Computed values

formula; symmetry; case; theory; remark; result
Sn₂Sb₂Te₄S; P-3m1; CB electrons; HSE06 + SOC; -; "thermopower at 600 K for a doping level of 1e+18 cm⁻³ -99 μV/K; thermopower at 600 K for a doping level of 1e+19 cm⁻³ -214 μV/K; thermopower at 600 K for a doping level of 1e+20 cm⁻³ -156 μV/K"
ScGa₇N₈; Cm; O substitutional on N (O(N)), 2a site at (0.76, 0, 0.65); HSE06; -; "(+/0) CTL above the VBM 3.36 eV; (+/0) CTL below the CBM 0.03 eV"
SrLa₂Ta₂N₆; I4/mmm; -; r²SCAN shifted to the HSE06 gap; -; "long-wavelength limit of the optical refractive index n∞ 2.94; high-frequency dielectric constant 8.67; n(589 nm) 3.12; optical birefringence (λ → ∞) 0.234; birefringence value (Δn) at λ = 589 nm 0.090; E_onset (direct absorption, α = 1/μm) 1.56 eV"
rock-salt lanthanum antimonide; Fm-3m; mobile holes (h⁺); r²SCAN + SOC; The undoped crystal's own electrons and holes change the coefficient by 10 μV/K or more up to 10²⁰ per cm³ at 300 K, up to 10²⁰ at 600 K and up to 10²⁰ at 900 K, and the second set's often at heavier doping and lower temperature too. Those values, of which some even have their sign reversed, hang on the overlap, and on giving electrons and holes the same relaxation time. r2SCAN can close a real gap. HSE06 gives these bands no gap; "peak relaxation-time-normalized power factor at 300 K 9.8 ×10¹⁰ W/(m K² s); peak relaxation-time-normalized power factor at 600 K 29 ×10¹⁰ W/(m K² s); peak relaxation-time-normalized power factor at 900 K 48 ×10¹⁰ W/(m K² s)"
Al₂BiAs; I-42d; at T = 600 K; r²SCAN+rVV10; -; "lattice contribution to the thermal conductivity along a within one grain of size 100 nm 3.7 W/m-K; κL ∥ b (within one 100 nm grain) 3.7 W/m-K; lattice thermal conductivity κL of an individual 100 nm crystallite along the c axis 3.2 W/m-K"
Fe(110) on Li₂O(111); -; -; r²SCAN+rVV10; this method failed a lab check: a work of adhesion's change between two substrates; "work of separation 0.85 J/m2; effective work of adhesion min(W_sep, 2γ_metal) 0.85 J/m2; wetting angle θ 135 degrees"
Pu₂Te₄O₁₁Cl₂; P-1; -; HSE06; -; calculated direct gap Eg^dir 2.96 eV
Y₄RuIn; F-43m; -; r2SCAN; -; magnetization M 0.00 μ_B/atom
NaInP2O7; P21/c; -; r2SCAN; -; low-frequency dielectric constant 7.3
Ca₂AuZn₅; Cmcm; -; r2SCAN; -; ρλ along the worst axis 24.2 ×10⁻¹⁶ Ω m²
Co₃Al; P4/mmm; -; r2SCAN; -; r2SCAN saturation magnetization μ_0M_s 1.24 T
SrMg₄Ga₄; P4₂/nmc; -; r2SCAN; -; "gallium 4s occupation number per atom 1.5; occupied Ga 4s band centre relative to EF -6.28 eV; gallium 4p occupation number per atom 3.1; occupied Ga 4p band centre relative to EF -2.28 eV"
Co₃Se₄O₁₀Cl₂; C2/m; -; PBE0; -; "calculated largest eigenvalue gap in the neighborhood of the Fermi level 4.971 eV; calculated ε(lowest unoccupied) − ε(highest occupied) 4.971 eV; largest single-site spin moment (m_max) 2.698 μB"
MnIrO6; C2; -; r²SCAN+rVV10; -; V/N 12.2 Å³/atom
LaCuHf₂N₄; Cmcm; Nb substitutional on Hf (Nb(Hf)); r²SCAN with HSE06 band edges; -; "(0/-) CTL above the VBM 0.98 eV; (0/-) CTL below the CBM 0.03 eV"
Sr₂Mg₂Zn; C2/c; -; r2SCAN; -; "EFG tensor eigenvalue Vzz for Sr -1.08 ×10²¹ V/m²; electric field gradient asymmetry η at the strontium nucleus 0.80; modulus of the strontium nuclear quadrupole coupling e²Qq/h 8.00 MHz; frequency of the uppermost Sr NQR line 1.26 MHz; EFG tensor eigenvalue Vzz for Mg -0.65 ×10²¹ V/m²; electric field gradient asymmetry η at the magnesium nucleus 0.90"
Be₈HfTa₃; Fmmm; -; PET-MAD-S 1.6 (machine-learned potential); -; softest optical mode frequency at q = 0 (negative if unstable) -61.14 1/cm
Tl₂CuCdBr₆; I4/m; -; r²SCAN+rVV10; -; electron band mass 3.30 mₑ
Y₃RuSb₆; P2₁; -; r²SCAN+rVV10; -; "density 6.73 g/cc; formation energy ΔEcp relative to the most competing phases 70 meV/atom; cohesive energy (E_coh) 4.51 eV/atom; DOS(EF) 0.10 per eV per atom"
tetragonal BAsO₄(100)/cubic ZnS(110) interface; -; -; r²SCAN+rVV10 with HSE06 band edges; -; "valence band step from ZnS to BAsO₄ -3.79 eV; conduction band step from ZnS to BAsO₄ -0.448 eV"
BaSi6ON8; Imm2; -; r2SCAN; -; "thermal expansion contribution to the band gap temperature coefficient at 300 K 0.00 meV/K; thermal-expansion term of the zero-point band-gap renormalisation -5 meV; band gap shift at 300 K due to zero-point and thermal lattice expansion -4 meV"
Be₂SiO₄ (beryllium silicate); R-3; temperature: 300; r2SCAN; -; "lattice thermal conductivity κL in the c direction at 300 K from the phonon BTE with the r2SCAN functional 80.83 W/m-K; r2SCAN-calculated κph/CLTE at T = 300 K 19.69 MW/m"
Cu₂Ga₂Se₃S; C2; -; an optimally tuned hybrid (PBE-based); -; "tuned SR EXX fraction 26.5 %; Wannier spread Ω of the orbital used for tuning 3.92 Å²"
InSb2Se; Cm; -; r²SCAN+rVV10; -; formation energy -0.23 eV/atom
Co3Cr3Te2O16; Cm; -; r²SCAN+U; -; bulk modulus B 132 GPa
Ga₃Al₃P₄As₂; P-4m2; In substitutional on Ga (In(Ga)) (next to 4 As), 1/12 substitution; BEEF-vdW; -; "calculated largest eigenvalue gap in the neighborhood of the Fermi level 1.440 eV; calculated ε(lowest unoccupied) − ε(highest occupied) 1.440 eV"
C₁₂H₁₂BF₂N₃O; P-1; -; r²SCAN+rVV10; -; "band gap pressure coefficient -94.2 meV/GPa; calculated change in band gap per unit volumetric strain 1.25 eV; calculated V(∂Eg^dir/∂V) 1.18 eV; bulk modulus (K) 13.3 GPa"
Sr₂Ag₁₂Ga₅; R-3m; -; r2SCAN; -; "CIELAB lightness 89; CIELAB a* -1; color parameter b* 8; metric chroma C*ab 8"
Ti₅Ta₅P₆; Amm2; -; r2SCAN; -; "titanium 3d occupation number per atom 3.1; occupied Ti 3d band centre relative to EF -2.27 eV; tantalum 5d occupation number per atom 4.2; occupied Ta 5d band centre relative to EF -2.82 eV; phosphorus 3p occupation number per atom 3.6; occupied P 3p band centre relative to EF -5.10 eV"
Mg₂Sn₂As₃P; C2; -; r²SCAN and r²SCAN+rVV10; -; low-frequency dielectric constant 11.6
Sr2IrAuN; P4/mmm; -; r2SCAN; -; ρλ along the worst axis 27.3 ×10⁻¹⁶ Ω m²
BaTi₂O₅ (barium dititanate); Pnma; Ti vacancy (V(Ti)), Wyckoff 4c, x = 0.15, y = 0.25, z = 0.59; r²SCAN with HSE06 band edges; -; "unpaired electron count at charge +3 1; unpaired electron count at charge +2 0.00; unpaired electron count at charge +1 1; unpaired electron count at charge 0 0.00; unpaired electron count at charge -1 1"